First-principles data

| Crystal | Space group | System | Method | Remark | Result |
|---|---|---|---|---|---|
| Ba3Zr2O7 | I4/mmm | electron self-trapping | r²SCAN | no self-trapped carrier was found | self-trapping energy 0.00 eV |
| AgP15 | P-1 | small hole polaron | r2SCAN+rVV10 | no self-trapped carrier was found | self-trapping energy 0.00 eV |
| InBr3 | R-3 | self-trapped electron | r2SCAN+rVV10 | - | self-trapping energy 0.37 eV; Ec − Et 1.23 eV; structural distortion energy ΔE_dist 0.86 eV; activation energy for hopping 0.27 eV |
| Ba2GeS4 | Pnma | small hole polaron | r2SCAN+rVV10 | The perfect crystal gains by a distortion that a defect or a carrier set off in another calculation, so it is probably unstable at 0 K, and these numbers are for the undistorted form | self-trapping energy 0.38 eV; level position above the VBM 1.10 eV; structural distortion energy ΔE_dist 0.72 eV |
| Ge7Si9 | Pm | electron self-trapping | r²SCAN | no self-trapped carrier was found | self-trapping energy 0.00 eV |
| 3R-AgScO2 | - | electron self-trapping | r²SCAN | no self-trapped carrier was found | self-trapping energy 0.00 eV |
| CaMg2N2 | P-3m1 | self-trapped electron | r²SCAN | no self-trapped carrier was found | self-trapping energy 0.00 eV |
| In2TeO6 | P321 | self-trapped electron | r²SCAN | no self-trapped carrier was found | self-trapping energy 0.00 eV |
| SrGeTeO6 | P312 | small hole polaron | r²SCAN | - | self-trapping energy 0.89 eV; level position above the VBM 2.21 eV; structural distortion energy ΔE_dist 1.32 eV |
| VO(PO4) | P4/n | self-trapped hole | r2SCAN+rVV10 | - | self-trapping energy 0.22 eV; level position above the VBM 0.79 eV; structural distortion energy ΔE_dist 0.57 eV |
| Ca3WO6 | R-3 | electron self-trapping | r²SCAN | - | self-trapping energy 0.63 eV; Ec − Et 1.57 eV; structural distortion energy ΔE_dist 0.94 eV |
| PbTeO3 | P41 | self-trapped electron | r²SCAN | - | self-trapping energy 0.45 eV; Ec − Et 2.19 eV; structural distortion energy ΔE_dist 1.74 eV; activation energy for hopping 0.45 eV |
| Rb2Pd3Se4 | Fddd | electron self-trapping | r2SCAN+rVV10 | no self-trapped carrier was found | self-trapping energy 0.00 eV |
| Sr3MoO6 | P21/c | self-trapped electron | r²SCAN | - | self-trapping energy 0.37 eV; Ec − Et 1.27 eV; structural distortion energy ΔE_dist 0.90 eV |
| Ag2Zr(SeO3)2F2 | Cmce | electron self-trapping | r²SCAN | - | self-trapping energy 0.20 eV; Ec − Et 1.07 eV; structural distortion energy ΔE_dist 0.87 eV |
| Ag2Al2Te3S | C2 | self-trapped electron | r2SCAN+rVV10 | no self-trapped carrier was found | self-trapping energy 0.00 eV |
| TmAcWO6 | P312 | electron self-trapping | r²SCAN | - | self-trapping energy 0.66 eV; Ec − Et 1.69 eV; structural distortion energy ΔE_dist 1.03 eV |
| Rh2O3(II) | - | electron self-trapping | r²SCAN | no self-trapped carrier was found | self-trapping energy 0.00 eV |
| Y3CuSiS7 | P63 | self-trapped hole | r²SCAN | - | self-trapping energy 0.10 eV; level position above the VBM 0.40 eV; structural distortion energy ΔE_dist 0.30 eV |
| MgCd3O4 | P-43m | self-trapped hole | r²SCAN | - | self-trapping energy 0.08 eV; level position above the VBM 0.46 eV; structural distortion energy ΔE_dist 0.38 eV |
| CsNaTiO3 | Cmcm | small hole polaron | r²SCAN | - | self-trapping energy 0.64 eV; level position above the VBM 2.10 eV; structural distortion energy ΔE_dist 1.46 eV |
| K2AgSb3O9 | Pn-3 | small hole polaron | r²SCAN | - | self-trapping energy 0.88 eV; level position above the VBM 1.86 eV; structural distortion energy ΔE_dist 0.98 eV |
| MgTa2Ir3Sb3 | Cc | electron self-trapping | r²SCAN | no self-trapped carrier was found | self-trapping energy 0.00 eV |
| HgTe | P3_221 | electron self-trapping | r2SCAN+rVV10 | no self-trapped carrier was found | self-trapping energy 0.00 eV |